Simulation summary

crystal  symmetry  theory  bulk modulus [GPa]
Sr$_{2}$AuO$_{2}$F  #166  PET-OMAD-S (machine-learned potential)  56
Zr$_{2}$VMo$_{3}$  #166  r2SCAN meta-GGA  186
Li2MgSnS4  Pc  MACE-MPA-0 (machine-learned potential)  34
zinc polonide  #216  r2SCAN meta-GGA  42